Task: estimate the r2SCAN+U+rVV10 result for RbPbMnCl5 (C2/c).
Answer: effective mass of electrons at an angle of 6° to [101] 2.1 m₀, electron effective mass along b 2.4 m₀ and m_e* along [10−1] 2.6 m₀

Q: What does r2SCAN give for YCoGa5 (P4/mmm)?
A: The λ_dip (reflectance) is 630 nm and the reflectivity at the bottom of the spectral dip is 51 %.

Q: What does r2SCAN+rVV10 give for CoSi(110) (P2_13) covered by TaS2(0001) (P6_3/mmc)?
A: The ideal work of separation is 0.889 J/m^2, the shortest nearest-neighbour distance across the interface is 2.17 angstrom and the contact potential difference Φ(film) − Φ(substrate) is 1.04 eV.

Task: estimate the r2SCAN+rVV10 with HSE06 band edges result for a cadmium-site vacancy in ordered Hg0.125Cd0.875Te (F-43m) (at (0.0, 0.25, 0.25), Wyckoff 24g, synthesis conditions most conducive to this defect).
Answer: formation energy (E_F = E_g/2) 1.13 eV

Q: What does r2SCAN give for K2BaPuO4 (P2/m)?
A: The hole mass 13° off [10−1] is 9.6 m₀, the effective mass of holes in the b direction is 41 m₀ and the hole mass 13° off [101] is 45 m₀.

Task: estimate the r2SCAN result for Sr6PtAg5 (Cmmm).
Answer: imaginary part of the interband dielectric function at 3 eV 6.4 and imaginary part of the interband dielectric function at 5 eV 3.2

Q: What does r2SCAN on a learned potential's paths give for carbon vacancy diffusion in antiperovskite Fe3SnC (path: the easiest)?
A: The migration barrier is 3.36 eV.

Q: What does r2SCAN give for SrRu2As2 (I4/mmm)?
A: The ρ(300 K) is 36.0 uOhm cm.